## ThCr2Si2-type BaRu2As2 in I4/mmm, dilute Au solute
r2SCAN meta-GGA results
remark: it replaces Ru; with a chemical potential of -0.48 eV for the replaced atom
heat of solution from its element: 0.51 eV

## orthorhombic SrIr2Ga3 in #63
r2SCAN meta-GGA results
resistivity times mean free path along worst axis: 23.1 ×10⁻¹⁶ Ω m²

## hexagonal ScMg2 in #191
r2SCAN meta-GGA results
elastic constant (C11): 102 GPa
elastic constant (C12): 24.5 GPa
elastic constant (C13): 19.7 GPa
elastic constant (C33): 90.6 GPa
elastic constant (C44): 18.1 GPa

## orthorhombic Rh6ZnIn5 in #65
r2SCAN meta-GGA results
electrons per atom (filled shells, In 5p): 2.0
band centre from the Fermi level (filled shells, In 5p): -4.25 eV